Computed values

[r2SCAN+rVV10] La3SbSe2 (Immm): occupied Sb 5p band center relative to the Fermi level = -2.57 eV, electron occupation of the 4p subshell per selenium atom = 4.5, occupied Se 4p band center relative to the Fermi level = -4.33 eV
[r²SCAN] AgTa2O6 (Pbcn): largest local moment = 0.50 μ_B, J_s = 0.00 T, energy of the lowest non-ferromagnetic order relative to the ferromagnetic state = -7 meV per magnetic atom
[r²SCAN] LiEu2Si3 (C2/m): C46 = -4.4 GPa
[HSE] ordered In0.75Ga0.25P0.75Sb0.25 (R3m): heat of formation = -0.31 eV/atom
[r²SCAN] PdPtCuIn (Pmmm): heat of formation = -0.43 eV/atom
[r2SCAN+rVV10] Rb2TiTeSeS (C2/m): convex hull distance ΔE_hull = 63 meV per atom, cohesive energy of the solid = 3.84 eV/atom, ρ = 3.60 g/cm3, formation energy per atom including spin-orbit coupling = -1.366 eV/atom
[TM] Ta3W2Mo (Cmm2): density of states within about 0.2 eV of the Fermi energy = 0.731 states/eV per atom
[r²SCAN] KZn4(BO3)3 (P2/c): K root mean square displacement (1D RMSD) at 0 K = 0.076 Å, Zn root mean square displacement (1D RMSD) at 0 K = 0.045 Å, B root mean square displacement (1D RMSD) at 0 K = 0.056 Å, O root mean square displacement (1D RMSD) at 0 K = 0.064 Å